When ordered Sn0.5Ge3.5C (space group I-4m2) (+1% isotropic strain within the (100) plane) is calculated with r2SCAN, the average volume per atom is 19.4 Å³ per atom.
We ran r2SCAN+rVV10 on PdGeS3 (space group Cmc2_1) and found that its average volume per atom is 21.5 Å³ per atom.
When Tm5Pt2Te2 (space group Cmce) is calculated with HSE06, the average volume per atom is 25.2 Å³ per atom.
When Li2Cu7Zn3 (space group Fmmm) is calculated with r2SCAN, the average volume per atom is 12.1 Å³ per atom.
We ran HSE06 on MgC2 (space group P42/mnm) and found that its average volume per atom is 12.7 Å³ per atom.
When NaMnGeF5 (space group C2/c) is calculated with r2SCAN+U, the average volume per atom is 15.3 Å³ per atom.
When YAuF6 (space group P4/mmm) is calculated with r2SCAN, the average volume per atom is 17.4 Å³ per atom.
When Zn3Ga12Al (space group P-1) is calculated with r2SCAN, the average volume per atom is 17.5 Å³ per atom.
When LaY4Ag (space group P4/mmm) is calculated with optB86b-vdW, the average volume per atom is 29.5 Å³ per atom.
We ran r2SCAN on Na3Pa2NpN6 (space group C2/m) and found that its average volume per atom is 15.3 Å³ per atom.
When Ca2ZrS4 (space group Pbam) is calculated with r2SCAN+rVV10, the average volume per atom is 22.6 Å³ per atom.
We ran r2SCAN on SrIrZn (space group Cmcm) and found that its average volume per atom is 21.2 Å³ per atom.